## Y3In3Al2 in Cmcm, orthorhombic
r2SCAN results
free-carrier plasma energy without interband screening: 2.64 eV
lowest unscreened intraband plasma energy over electric-field directions: 2.40 eV
energy of the lowest plasmon mode: 12.86 eV
fraction of incident sunlight absorbed by an opaque specimen: 45 %
visible light transmittance of a 10 nm film: 26 %
width of the hyperbolic region: 0.00 eV

## Sr2NdRuO6(010) surface in Pc, monoclinic
r2SCAN results
surface energy σ: 0.98 J m⁻²

## Bi2Au5F21 in P-1
r2SCAN + SOC results
r2SCAN gap with SOC: 1.95 eV

## Zn2SSe in P-4m2, at 1.5 GPa
Stillinger-Weber (force field) results
lowest zone-center optical phonon frequency (negative if imaginary): 72.79 cm⁻¹

## B2 TbMg(100)/cubic ZnSe(100) stack
r2SCAN+rVV10 with HSE06 band edges results
remark: this method failed a lab check: a barrier's change between two metals on one substrate; 4f levels left out
Schottky barrier to the conduction band: 0.760 eV
Schottky barrier to the valence band: 1.58 eV

## BaIrZn3 in P4/nmm
r2SCAN results
volume-normalised absorption cross-section of a small spherical particle in water over 400–700 nm: 13 μm²/μm³
volume-normalised absorption cross-section of a small spherical particle in water over 700–1350 nm: 18 μm²/μm³

## Li2Mg2Hg3Al2S9 in P1, triclinic
r2SCAN+rVV10 results
formation energy from the elements: -1.07 eV/atom

## CuFeP2O7 in P1, triclinic
r2SCAN+U results
stiffness coefficient c11: 167 GPa
stiffness coefficient c12: 114 GPa
stiffness coefficient c13: 83.8 GPa
stiffness coefficient c22: 223 GPa
stiffness coefficient c23: 120 GPa
stiffness coefficient c33: 156 GPa

## CaCr2Bi2 in Pmma, orthorhombic
r2SCAN results
mass density: 7.85 g/cc
formation energy with respect to competing phases: 74 meV per atom
E_coh: 3.03 eV/atom
DOS at EF: 0.24 per eV per atom

## Zr4NiGe in I422, tetragonal
MACE-MPA-0 (machine-learned potential) results
lowest zone-center optical phonon frequency (negative if imaginary): 71.51 cm⁻¹

## La5Ge2Te2 in Cmce
r2SCAN+rVV10 results
average Bader charge of La: 1.31 e
average Bader charge of Ge: -1.81 e
average Bader charge of Te: -1.45 e

## Ag2CO3 in C2/c
HSE06 results
calculated band gap: 1.91 eV
measured: Ag2CO3 (monoclinic, P21/m): band gap = 2.5 eV

## Rb2KPbBr6 in P21/c, monoclinic
r2SCAN+rVV10 results
zz component of the Rb electric-field-gradient tensor in its principal axis system: -1.82 ×10²¹ V/m²
Rb quadrupolar asymmetry parameter ηQ: 0.53
modulus of the rubidium nuclear quadrupole coupling e²Qq/h: 5.87 MHz
position of the highest-frequency peak in the rubidium NQR spectrum: 3.07 MHz
zz component of the K electric-field-gradient tensor in its principal axis system: 0.64 ×10²¹ V/m²
K quadrupolar asymmetry parameter ηQ: 0.13

## LaAg3Cl6 in R-3, rhombohedral
r2SCAN+rVV10 shifted to the HSE06 gap results
direct absorption edge (α = 1 μm⁻¹): 4.83 eV
calculated E_onset − Eg: 0.29 eV
direct absorption edge (α = 10 μm⁻¹): 5.03 eV
α_dir(589 nm): 0.00 per μm
theoretical maximum power conversion efficiency of a 0.5 μm thick solar cell from direct absorption: 0.0 %

## Fr2RbScBr6 in Fm-3m, cubic
r2SCAN+rVV10 results
dNN(Sc–Br): 2.63 Å
dNN(Rb–Br): 3.18 Å
dNN(Fr–Br): 4.12 Å

## filled skutterudite LaFe4P12(211) surface, P-terminated, with LaFe (out of LaFe2) and P beneath and, on the other side, terminated by Fe (out of LaFe2), with P beneath
r2SCAN results
average surface energy: 1.75 J m⁻²
mean tensile surface stress averaged over in-plane directions: -0.1 N/m

## PtRhF6 in P-1
r2SCAN results
highest lattice vibrational frequency: 583 cm⁻¹
phonon band center: 301 cm⁻¹
Debye temperature from the first moment of the phonon density of states: 578 K
largest gap in the phonon spectrum: 7 cm⁻¹
vibrational zero-point energy: 56.1 meV per atom
cV(298 K): 0.396 J g⁻¹ K⁻¹

## Zr3SiN in Cmcm, orthorhombic
r2SCAN results
rms electron velocity at the Fermi level: 3.95 10⁵ m/s
ħω_p,a: 4.37 eV
plasma frequency along the b axis: 2.18 eV
Drude plasma frequency for E ∥ c: 2.77 eV

## Ag4Zn3 in P6/mmm
r2SCAN results
first-neighbor distance r(Zn–Zn): 2.48 Å
first-neighbor distance r(Ag–Ag): 2.60 Å

## Sc2MoO6 in I-42m, tetragonal, lattice parameters set to Lu2MoO6 values
r2SCAN results
calculated band gap: 3.40 eV

## C18H14O4S3 in P21
HSE06 results
calculated band gap: 3.44 eV

## CdAlBiSe in R3m
PET-OMAD-S (machine-learned potential) results
arithmetic mean of the Voigt and Reuss shear moduli: 17.18 GPa
polycrystalline Young's modulus (Hill): 45.66 GPa
C11: 71.79 GPa
C12: 33.84 GPa
C13: 27.47 GPa
C33: 78.09 GPa

## Np2O2IBr in P4mm, tetragonal
HSE06 results
calculated band gap: 2.30 eV

## MnFeCoNi in R3m, rhombohedral, (0001)-plane biaxial strain: +4.5%
r2SCAN results
calculated band gap: 0.00 eV

## BaAuSe3 in P21/m, monoclinic
r2SCAN+rVV10 results
first-neighbor distance r(Se–Se): 2.39 Å
dNN(Au–Se): 2.46 Å
dNN(Ba–Se): 3.28 Å

## La5FeZn2 in Pbam, orthorhombic
r2SCAN results
per-atom electron population of the occupied Zn(3d) states: 9.9
occupied Zn 3d band center relative to the Fermi level: -7.07 eV

## K2AgSb in Cmcm, orthorhombic, O_Sb center, defect formation energy minimized over growth conditions
r2SCAN+rVV10 with HSE06 band edges results
remark: further charges may be stable
E_form at the VBM (q = +1): 1.02 eV
E_form at the VBM (q = -1): 3.17 eV

## MnIrCoGe in F-43m, cubic, under 9 GPa pressure
PBEsol results
remark: without LO-TO splitting
highest-frequency Γ mode without LO–TO splitting: 269 cm⁻¹

## LaBi26MnSe18S3 in R3, rhombohedral
r2SCAN+rVV10 results
remark: the magnetic order is undecided
largest atomic magnetic moment: 4.43 Bohr magnetons
saturation magnetisation μ_0M_s: 0.04 T
magnitude of the spin polarization at the Fermi level: 5 %
FM stabilisation energy against the most favourable competing order: 1 meV per magnetic atom

## stannite Cu2CdSnTe4, ε_[110] = +2%, uniaxial
HSE06 results
calculated band gap: 0.61 eV

## H2HgNCl in Pmma, +1% uniaxial strain along [010]
rVV10 results
energy difference ΔE with respect to the unstrained lattice: 0.097 meV per atom
uniaxial stress σ (positive in tension): 0.211 GPa

## KAlVCl6 in P-31c, trigonal
r2SCAN+U+rVV10 results
dNN(Al–Cl): 2.33 Å
dNN(V–Cl): 2.48 Å
dNN(K–Cl): 3.07 Å